Computed values

Task: estimate the r2SCAN meta-GGA result for ScFe₆Ge₄ in #166.
Answer: unit cell volume (hexagonal axes) 449.1 Å³, number of formula units Z 3 and volume per atom 13.61 Å³

Task: estimate the rev-vdW-DF2 result for Hf₄SnS₉Te in #156.
Answer: unit cell volume (Z = 1) 343.4 Å³

Task: estimate the r²SCAN+rVV10 result for Cd₂Si₂AsSb₃ in #5.
Answer: unit cell volume (16 atoms) 452.0 Å³ and volume per atom 28.25 Å³

Q: What does DFT (PBEsol) give for MgPb5Se6 in R32?
A: The unit cell volume (hexagonal axes, 36 atoms) is 1190 Å³.

Task: estimate the PET-MAD-S 1.6 (machine-learned potential) result for Sn₂GeSiO₈ in #160.
Answer: unit cell volume (hexagonal axes) 835.6 Å³, number of formula units Z 3 and volume per atom 23.21 Å³

Task: estimate the rev-vdW-DF2 result for marcasite-type FeSe2 in Pnnm.
Answer: unit cell volume 98.89 Å³ and number of formula units Z 2

Task: estimate the DFT-LDA result for In₂SbAs in #115.
Answer: unit cell volume 122.5 Å³ and number of formula units Z 1

Task: estimate the GFN1-xTB (tight binding) result for TaWMo2Se8 in Pmm2.
Answer: unit cell volume (12 atoms) 228.9 Å³

Q: What does HSE06 hybrid DFT give for lanthanum orthoniobate in #125?
A: The unit cell volume is 166.3 Å³ and the number of formula units Z is 2.

Q: What does DFT (PBE) give for Cd5Zn3S7Se in R3m?
A: The unit cell volume (hexagonal axes, 48 atoms) is 1164 Å³.

Q: What does r²SCAN+rVV10 give for Ba₂CaCu₂AuO₇ in #47?
A: The unit cell volume (13 atoms) is 176.0 Å³.

Q: What does SevenNet-0 (machine-learned potential) give for InAl₂N₃ in #36?
A: The unit cell volume (24 atoms) is 291.4 Å³.